Calculated properties

crystal	symmetry	method	result
orthorhombic CrO₅P	Pnma, orthorhombic	r²SCAN+U	effective electron mass in the b direction 9.4 m₀; conduction-band effective mass along a 12 m₀; electron effective mass m_e* along the c direction 15 m₀
ZrPd6Te	P4/mmm	DFT (r2SCAN)	DOS(E_F) (with SOC) 0.53 per eV per atom